Q: What does HISS give for antiperovskite Ni3ZnC?
A: The calculated band gap is 0.00 eV.

Task: estimate the DFT-r2SCAN result for LaRu2As2 in No. 129.
Answer: 11 component of the elastic stiffness tensor in Voigt notation 223 GPa, 12 component of the elastic stiffness tensor in Voigt notation 126 GPa, 13 component of the elastic stiffness tensor in Voigt notation 113 GPa, 33 component of the elastic stiffness tensor in Voigt notation 230 GPa, 44 component of the elastic stiffness tensor in Voigt notation 59.2 GPa and 66 component of the elastic stiffness tensor in Voigt notation 49.1 GPa

Task: estimate the r2SCAN+rVV10 with HSE06 band edges result for R-3m LaSb5O12(10-14) on Fd-3m Gd2Ti2O7(110) (remark: 4f levels left out).
Answer: E_v(film) - E_v(substrate) -0.703 eV and E_c(film) - E_c(substrate) -0.490 eV

Task: estimate the r2SCAN+rVV10 result for CdSnSb2 in No. 122.
Answer: crystallographic density D_x 5.71 g/cm³, energy relative to the most stable decomposition products -6 meV atom⁻¹ and energy of cohesion 2.63 eV atom⁻¹

Q: What does PBE0 give for Zn4SSeTe2 in No. 121?
A: The calculated band gap is 2.62 eV.

Q: What does r2SCAN and r2SCAN+rVV10 give for Ga2AlTe3 in No. 12?
A: The ε_s is 9.9.

Task: estimate the DFT-r2SCAN result for In2(TeO3)3 in No. 62.
Answer: valence-band separation E_v1 − E_v2 0.00 eV

Q: What does r2SCAN+U give for Cu2FeAlO5 in No. 2?
A: The crystallographic density D_x is 5.24 g/cm³ and the energy relative to the most stable decomposition products is 81 meV atom⁻¹.

Task: estimate the MACE-MPA-0 (machine-learned potential) result for Cs4GaI5 in No. 79.
Answer: formation energy from the elements -1.44 eV atom⁻¹

Q: What does r2SCAN+rVV10 give for a neutral vacant Cr site in MoCrC in No. 156 (supercell size: 27 atoms, reference: pure elements) (remark: doubtful: it includes the strain energy of another functional's geometry)?
A: The formation energy E_f is 2.43 eV.

Q: What does r2SCAN + spin-orbit coupling give for VMoFe2 in No. 123?
A: The magneto-crystalline anisotropy energy density K_MCA is 0.34 MJ/m³, the magnetocrystalline anisotropy (MCA) is 0.037 meV per magnetic atom, the μ₀H_a is 1.2 T, the dimensionless magnetic hardness (κ) is 0.90, the BH_max limit is 106 kJ/m³ and the spin contribution to the magnetization is 0.73 T.

Q: What does HSE06 + spin-orbit coupling give for MgNb4O10 in P1?
A: The undoped electrical conductivity over relaxation time at 600 K is 7.7e-05 ×10¹⁸ per Ω m s and the undoped electrical conductivity over relaxation time at 900 K is 0.0072 ×10¹⁸ per Ω m s.

Q: What does r2SCAN+U give for olivine-type LiNiAsO4 (at a temperature of 300 K)?
A: The third- to second-order force ratio F_3/F_2 in percent at classical thermal displacements is 15, the percentage contribution of four-phonon processes to the scattering of heat-carrying phonons is 8 and the wave-like tunneling share of κ_L in percent is 10.

Task: estimate the PBEsol+U result for barium manganese tetrafluoride in No. 36.
Answer: 44 component of the elastic stiffness tensor in Voigt notation 21.2 GPa, 55 component of the elastic stiffness tensor in Voigt notation 34.2 GPa and 66 component of the elastic stiffness tensor in Voigt notation 21.0 GPa

Task: estimate the DFT-r2SCAN result for Y3Co2Ga4 in No. 12.
Answer: 44 component of the elastic stiffness tensor in Voigt notation 53.7 GPa, 55 component of the elastic stiffness tensor in Voigt notation 44.5 GPa, 66 component of the elastic stiffness tensor in Voigt notation 63.8 GPa, 15 component of the elastic stiffness tensor in Voigt notation 14.7 GPa, 25 component of the elastic stiffness tensor in Voigt notation -5.4 GPa and 35 component of the elastic stiffness tensor in Voigt notation -13.6 GPa

Q: What does DFT-r2SCAN give for YbCoGa5 in No. 123?
A: The formation energy from the elements is -0.42 eV atom⁻¹.

Q: What does r2SCAN+rVV10 with HSE06 band edges give for substitutional Zr on the Sc site in scandium triiodide in No. 148 (growth conditions giving the lowest defect formation energy)?
A: The defect formation energy E^f for a mid-gap Fermi level is 0.00 eV.

Task: estimate the r2SCAN+rVV10 result for RbCeAgS3 in No. 63.
Answer: V/N 25.9 Å3/atom

Q: What does DFT-r2SCAN give for LaFeAl9 in No. 194?
A: The ε_2 at 3 eV excluding the intraband (Drude) term is 18 and the ε_2 at 5 eV excluding the intraband (Drude) term is 7.0.

Task: estimate the DFT-HSE06 result for PdPtAgSb in No. 216.
Answer: calculated E_g (with SOC) 0.00 eV

Q: What does DFT-r2SCAN give for Sc3BSe6 in No. 36?
A: The average Bader charge of Sc is 1.79 e, the average Bader charge of B is 0.83 e and the average Bader charge of Se is -1.03 e.

Q: What does HLE17 give for RbCaSbBr6 in No. 149?
A: The calculated band gap is 3.57 eV.

Q: What does DFT-r2SCAN give for Ti2PtGa2 in No. 127?
A: The V/N is 15.8 Å3/atom.

Q: What does DFT-r2SCAN give for a neutral vacant Tl site in MgTlF3 in No. 221 (40 atoms per supercell)?
A: The mean radial displacement of the defect's first coordination shell (positive outward) is 0.056 Å and the largest displacement of a host atom is 0.056 Å.